Calculations on InNa5S4 (P21/m, #11) with r2SCAN yield an a-axis lattice constant of 6.768 angstrom, a lattice constant b of 8.767 angstrom and a c-axis length of 7.822 angstrom.
With r2SCAN, we obtain for GaZn6Rh5 (Immm, #71) a R at λ = 450 nm of 52 %, a R at λ = 550 nm of 58 %, a R at λ = 633 nm of 60 % and a R at λ = 650 nm of 60 %.
With r2SCAN, we obtain for the (001) surface of ReAlGe (I4mm) (remark: may be polar) a surface energy per unit area of 2.06 J/m^2.
Calculations on Co2(SeO3)F2 (Pnma) with r²SCAN+U yield an energy above the convex hull of 0.0 meV per atom and a ρ of 4.82 g cm⁻³.
With HSE03, we obtain for titanium trisulphide (P21/m, #11) a calculated largest gap near EF of 0.881 eV and a calculated energy gap between occupied and unoccupied states of 0.881 eV. In experiments on it, the band gap is 1.3 eV.
With HSE06+SOC, we obtain for holes in K3MoO3(PO4) (C2/m) (remark: The holes are so heavy that they may hop rather than move in bands, which the calculation assumes) a S (300 K, doping 1e+18 cm⁻³) of 736 μV/K, a S (300 K, doping 1e+19 cm⁻³) of 538 μV/K, a S (300 K, doping 1e+20 cm⁻³) of 338 μV/K and a S (300 K, doping 1e+21 cm⁻³) of 130 μV/K.
With HSE06, we obtain for LiIn2S3I (Cm) a calculated band gap Eg of 2.28 eV.
Calculations on WTa4 (R-3m, #166) (fixed V4W cell) with PET-OMat-S (machine-learned potential) yield a lowest Γ-point phonon frequency excluding acoustic modes (imaginary reported as negative) of 165.8 cm⁻¹.
With r²SCAN with HSE06's shift, we obtain for amorphous Ge26As17Ga5Se52 (remark: a learned potential made the glass) a refractive index at 1550 nm of 2.981.
Calculations on Sc2Ti2Ge2C (I4/mmm) with r2SCAN yield a R at λ = 450 nm of 46 %, a R at λ = 550 nm of 47 %, a R at λ = 633 nm of 47 % and a R at λ = 650 nm of 47 %.
With r2SCAN, we obtain for Hf3Si (Pm-3m, #221) a plasma energy ħω_p of 4.33 eV, a root-mean-square Fermi velocity of 4.91 ×10⁵ m/s and a figure of merit ρ0λ of 13.1 ×10⁻¹⁶ Ω m².
Calculations on Hf substituting for Ti in Zr3TiWSi3 (P-6c2) (1 in 4) with BLYP (remark: doubtful: it includes the strain energy of another functional's geometry) yield a ΔE_sub of 0.32 eV.
Calculations on ZnNiCoSc (F-43m, #216) with r2SCAN yield a CIELAB lightness L* of 81, a CIE 1976 a* coordinate of -1, a b* value of 6 and a C* (CIELAB color) of 6.
Calculations on SrSbF7 (P-1, #2) with r2SCAN yield an electron effective mass me* at 8° to [01−1] of 0.85 mₑ, an electron effective mass me* at 10° to [1−1−1] of 0.96 mₑ and an electron effective mass me* at 30° to [111] of 1.1 mₑ.
With r2SCAN, we obtain for Al5Pd6 (Immm, #71) a G of 42.2 GPa, a modulus of elasticity of 116 GPa, a Poisson coefficient of 0.37, a ρ of 7.88 g cm⁻³, a bulk modulus under hydrostatic loading of 152 GPa and a Ranganathan–Ostoja-Starzewski anisotropy index of 2.4.
Calculations on Si0.59Sr0.34B0.07OxNy glass (N/(N+O) = 0.14) with r²SCAN with HSE06's shift (remark: a learned potential made the glass) yield a calculated Tauc optical gap of 5.560 eV and a refractive index at 633 nm of 1.666.
Calculations on Sb at the Zn position (Sb_Zn) (site 1 of 4) in Zn4Hg2SeTe5 (P3m1, #156) (sublattice concentration 1/12) with r2SCAN (remark: doubtful) yield a ΔE_sub of 2.70 eV.
With r2SCAN, we obtain for Na7O2Br3 (I4/mmm, #139) an in-plane (ab) electron effective mass of 0.34 mₑ and an electron effective mass along the c axis of 0.35 mₑ.
With r²SCAN+rVV10, we obtain for a film of ScAl3C3(0001) on Cu2O(111) a work of separation W_sep of 2.86 J/m^2 and a shortest interatomic distance across the interface of 1.93 angstrom.
Calculations on Ge(100) contacted by Mo2B with r²SCAN with HSE06 band edges (remark: this method failed its lab check) yield an n-type Schottky barrier of 0.59 eV and a p-type Schottky barrier of 0.06 eV.
With r²SCAN+SOC, we obtain for holes in Sr2CaP4 (Fdd2) (remark: The undoped crystal's own electrons and holes change the coefficient by 10 μV/K or more up to 10¹⁸ per cm³ at 900 K, and the second set's often at heavier doping and lower temperature too. Those values hang on the gap, and on giving electrons and holes the same relaxation time. r2SCAN usually makes a gap too narrow. HSE06 gives these bands a gap of 1.50 eV) a S (300 K, doping 1e+18 cm⁻³) of 670 μV/K, a S (300 K, doping 1e+19 cm⁻³) of 472 μV/K, a S (300 K, doping 1e+20 cm⁻³) of 276 μV/K and a S (300 K, doping 1e+21 cm⁻³) of 93 μV/K.
Calculations on HfPtSi (P-62m) with rSCAN (remark: doubtful: it includes the strain energy of another functional's geometry) yield a ΔE (vs. Pnma phase) of 57.49 meV per atom.
Calculations on a film of Pd2B(010) on Ba5Sb4(100) with r²SCAN+rVV10 yield a shortest interatomic distance across the interface of 2.62 angstrom and an interface dipole potential of 0.488 eV.
Calculations on a Zr monovacancy (V_Zr) in 1T-zirconium(IV) sulfide (P-3m1, #164) with r²SCAN+rVV10 with HSE06 band edges yield a (0/2-) defect level above the top of the valence band of 0.97 eV, a (0/2-) defect level below the bottom of the conduction band of 0.70 eV, a (2-/4-) defect level above the top of the valence band of 1.18 eV and a (2-/4-) defect level below the bottom of the conduction band of 0.50 eV.